According to r²SCAN, Hg10Zn6MoO15(BO3) [P1] (remark: the magnetic order is undecided) has a total magnetic moment of 1.00 μB/formula unit.
According to r²SCAN+rVV10, Cs2AgAuCl6 [I4cm] has a total magnetic moment of 0.00 μB/formula unit.